DFT results

C18H16IS8 in P-1; r²SCAN+rVV10; colour CIELAB (L*) 47; colour CIELAB (a*) -1; colour CIELAB (b*) -3; colour CIELAB (C*) 3
La6Ge2SiSe3 in C2/m; r²SCAN+rVV10; colour CIELAB (L*) 62; colour CIELAB (a*) 3; colour CIELAB (b*) -5; colour CIELAB (C*) 6
PtPd2Sb in F-43m; r2SCAN; colour CIELAB (L*) 74; colour CIELAB (a*) 14; colour CIELAB (b*) 4; colour CIELAB (C*) 14
Y2Ni3PtAs4 in P-4m2; r2SCAN; colour CIELAB (L*) 76; colour CIELAB (a*) -2; colour CIELAB (b*) 3; colour CIELAB (C*) 3
MnTa8 in I4/mmm; r2SCAN; colour CIELAB (L*) 76; colour CIELAB (a*) 3; colour CIELAB (b*) 2; colour CIELAB (C*) 4
MgNaK2F6 in Fm-3m; r2SCAN; colour CIELAB (L*) 4; colour CIELAB (a*) 0.00; colour CIELAB (b*) -11; colour CIELAB (C*) 11
Ga16Co3Zr4 in P4/mmm; r2SCAN; colour CIELAB (L*) 78; colour CIELAB (a*) 3; colour CIELAB (b*) 2; colour CIELAB (C*) 4
Sn6RhCa2 in Amm2; r2SCAN; colour CIELAB (L*) 79; colour CIELAB (a*) 1; colour CIELAB (b*) 5; colour CIELAB (C*) 5
Bi2AsP in R3m; r²SCAN+rVV10; colour CIELAB (L*) 78; colour CIELAB (a*) -3; colour CIELAB (b*) -5; colour CIELAB (C*) 6
Al5Ag7Sr in Imm2; r2SCAN; colour CIELAB (L*) 86; colour CIELAB (a*) -1; colour CIELAB (b*) 1; colour CIELAB (C*) 1
InMgSc in P6_3/mmc; r2SCAN; colour CIELAB (L*) 78; colour CIELAB (a*) 2; colour CIELAB (b*) -4; colour CIELAB (C*) 5
AgCu7 in C2/m; r2SCAN; colour CIELAB (L*) 85; colour CIELAB (a*) 1; colour CIELAB (b*) 9; colour CIELAB (C*) 9
SnZrSe2 in R-3m; r²SCAN+rVV10; colour CIELAB (L*) 76; colour CIELAB (a*) -5; colour CIELAB (b*) 6; colour CIELAB (C*) 8
Y4CuC2S in P-6m2; r2SCAN; colour CIELAB (L*) 74; colour CIELAB (a*) -4; colour CIELAB (b*) -2; colour CIELAB (C*) 5
IrZr3Hf3Sb2 in P-62m; r2SCAN; colour CIELAB (L*) 78; colour CIELAB (a*) -1; colour CIELAB (b*) 4; colour CIELAB (C*) 5
Pd5ScP in P4/mmm; r2SCAN; colour CIELAB (L*) 83; colour CIELAB (a*) -5; colour CIELAB (b*) 7; colour CIELAB (C*) 8